r²SCAN predicts that ScRh2Ga (space group Fm-3m) has an interband contribution to ε2 at 3 eV of 15 and an interband contribution to ε2 at 5 eV of 16.
r²SCAN gives Ag2PdSn (space group F-43m) an interband contribution to ε2 at 3 eV of 12 and an interband contribution to ε2 at 5 eV of 6.1.
r²SCAN gives Sr3Al2Ge2 (space group C2/m) an interband contribution to ε2 at 0.5 eV of 8.2, an interband contribution to ε2 at 0.75 eV of 10, an interband contribution to ε2 at 1 eV of 12, an interband contribution to ε2 at 1.25 eV of 15, an interband contribution to ε2 at 1.5 eV of 15 and an interband contribution to ε2 at 2 eV of 12.
r²SCAN predicts that ScMgPdIn (space group F-43m) has an interband contribution to ε2 at 0.5 eV of 22, an interband contribution to ε2 at 0.75 eV of 52, an interband contribution to ε2 at 1 eV of 37, an interband contribution to ε2 at 1.25 eV of 18, an interband contribution to ε2 at 1.5 eV of 9.8 and an interband contribution to ε2 at 2 eV of 7.0.
r²SCAN predicts that Ca2MgAu2 (space group P4/mbm) has an interband contribution to ε2 at 0.5 eV of 59, an interband contribution to ε2 at 0.75 eV of 32, an interband contribution to ε2 at 1 eV of 23, an interband contribution to ε2 at 1.25 eV of 25, an interband contribution to ε2 at 1.5 eV of 23 and an interband contribution to ε2 at 2 eV of 9.5.
r²SCAN gives Y2ScRu5B2 (space group P4/mbm) an interband contribution to ε2 at 0.5 eV of 133, an interband contribution to ε2 at 0.75 eV of 66, an interband contribution to ε2 at 1 eV of 35, an interband contribution to ε2 at 1.25 eV of 22, an interband contribution to ε2 at 1.5 eV of 18 and an interband contribution to ε2 at 2 eV of 11.
r²SCAN gives Ba5Ga3Al2Sn (space group P-6m2) an interband contribution to ε2 at 0.5 eV of 12, an interband contribution to ε2 at 0.75 eV of 14, an interband contribution to ε2 at 1 eV of 19, an interband contribution to ε2 at 1.25 eV of 26, an interband contribution to ε2 at 1.5 eV of 25 and an interband contribution to ε2 at 2 eV of 19.
r²SCAN predicts that ScZn2Ge (space group P4/mmm) has an interband contribution to ε2 at 0.5 eV of 20, an interband contribution to ε2 at 0.75 eV of 20, an interband contribution to ε2 at 1 eV of 18, an interband contribution to ε2 at 1.25 eV of 22, an interband contribution to ε2 at 1.5 eV of 31 and an interband contribution to ε2 at 2 eV of 36.
r²SCAN gives NbCoP2 (space group Pnma) an interband contribution to ε2 at 0.5 eV of 60, an interband contribution to ε2 at 0.75 eV of 34, an interband contribution to ε2 at 1 eV of 27, an interband contribution to ε2 at 1.25 eV of 19, an interband contribution to ε2 at 1.5 eV of 16 and an interband contribution to ε2 at 2 eV of 17.
r²SCAN gives Ba3In2Sn7 (space group R-3m) an interband contribution to ε2 at 0.5 eV of 135, an interband contribution to ε2 at 0.75 eV of 114, an interband contribution to ε2 at 1 eV of 66, an interband contribution to ε2 at 1.25 eV of 43, an interband contribution to ε2 at 1.5 eV of 29 and an interband contribution to ε2 at 2 eV of 18.
r²SCAN predicts that Ti5S2 (space group C2/c) has an interband contribution to ε2 at 0.5 eV of 68, an interband contribution to ε2 at 0.75 eV of 53, an interband contribution to ε2 at 1 eV of 41, an interband contribution to ε2 at 1.25 eV of 33, an interband contribution to ε2 at 1.5 eV of 30 and an interband contribution to ε2 at 2 eV of 24.
r²SCAN gives Sr2Ag3AlGe4 (space group P-4m2) an interband contribution to ε2 at 3 eV of 15 and an interband contribution to ε2 at 5 eV of 6.7.